Computed values

* antiperovskite AlCSc$_3$ in Pm$\bar{3}$m, cubic: r2SCAN meta-GGA energy above hull 0.0 meV/atom, cohesive energy 5.35 eV/atom, states at Fermi level 0.09 per eV per atom, unenhanced Sommerfeld coefficient 1.10 mJ/(mol K²), density 3.16 g/cm³
* V4ZnC2S in P-6m2, (11-20) surface, 4.5 Å film: PBEsol+DMFT electronic heat capacity coefficient γ 16.112 mJ/(mol K²)
* CaGaAlSe4 in P4/nbm: r²SCAN+rVV10 vibrational entropy (50 K) 30.1 J/(mol K), vibrational entropy (100 K) 88.2 J/(mol K), vibrational entropy (200 K) 180.6 J/(mol K), vibrational entropy (298 K) 243.6 J/(mol K), vibrational entropy (600 K) 361.2 J/(mol K), vibrational entropy (1000 K) 449.4 J/(mol K)
* CdAs2O6 in P-31m: GGA-PBEsol lowest optical phonon at the zone centre (negative if imaginary) 130.1 cm⁻¹, mean linear thermal expansion coefficient at 300 K 7.210 10⁻⁶/K, mean Grüneisen parameter at 300 K 1.087, heat capacity at constant pressure at 300 K 161.10 J/(mol K), entropy at 298.15 K 155.43 J/(mol K)
* rhombohedral CoCu$_2$Ti$_4$ in R$\bar{3}$m, rhombohedral, on the lattice of CoCu2Al4: PBEsol+DMFT electronic heat capacity coefficient γ 18.949 mJ/(mol K²)
* trigonal La$_2$S$_3$Sc in P$\bar{3}$m1, trigonal: r2SCAN meta-GGA energy above hull 46 meV/atom, cohesive energy 5.74 eV/atom, states at Fermi level 0.54 per eV per atom, unenhanced Sommerfeld coefficient 7.56 mJ/(mol K²), density 5.10 g/cm³
* tetragonal ordered In$_{0.2}$Ga$_{0.8}$P$_{0.4}$As$_{0.6}$ in I$\bar{4}$m2, tetragonal: r2SCAN meta-GGA lowest optical phonon at the zone centre (negative if imaginary) 60.58 cm⁻¹, mean linear thermal expansion coefficient at 300 K 5.297 10⁻⁶/K, mean Grüneisen parameter at 300 K 0.712, heat capacity at constant pressure at 300 K 45.72 J/(mol K), entropy at 298.15 K 62.84 J/(mol K)
* orthorhombic B$_6$Mo$_2$Ta$_3$ in Cmmm, orthorhombic: r2SCAN meta-GGA energy above hull 8 meV/atom, cohesive energy 7.28 eV/atom, states at Fermi level 0.37 per eV per atom, unenhanced Sommerfeld coefficient 9.6 mJ/(mol K²), density 11.72 g/cm³, formation energy with spin-orbit coupling -0.711 eV/atom
* trigonal CIn$_2$NV$_4$ in P$\bar{3}$m1, trigonal, (10$\bar{1}$0) surface plane, 10.3 Å film: PBEsol+DMFT electronic heat capacity coefficient γ 27.816 mJ/(mol K²)
* ZrTiC2 in P-3m1, on the lattice of ZrTiN2: PBEsol+DMFT electronic heat capacity coefficient γ 1.332 mJ/(mol K²)
* Cs2CoBr4Cl2 in Immm: r²SCAN+U+rVV10 energy above hull 126 meV/atom, states at Fermi level 0.32 per eV per atom, unenhanced Sommerfeld coefficient 6.66 mJ/(mol K²), density 4.34 g/cm³
* tetragonal Fe$_3$MnTa$_4$ in P4/mmm, tetragonal: r2SCAN meta-GGA energy above hull 35 meV/atom, cohesive energy 6.20 eV/atom, states at Fermi level 0.53 per eV per atom, unenhanced Sommerfeld coefficient 10.00 mJ/(mol K²), density 13.74 g/cm³, formation energy with spin-orbit coupling -0.081 eV/atom